Computed values

r2SCAN+rVV10 predicts that Br3 Eu3 Sb1 in Pm3̄m has a net magnetic moment of 3.0 μB/atom. r²SCAN predicts that Au5 Fe2 Pd5 in C2/m has a states at Fermi level with spin-orbit coupling of 0.51 per eV per atom.